zincblende cadmium telluride
functional: B3PW91
calculated direct gap E<sub>g</sub>,dir: 1.867 eV
expt.: band gap = 1.44 eV (298 K)

GdPd2Si2 (I4/mmm)
functional: r2SCAN
mean atomic volume: 17.2 Å³ per atom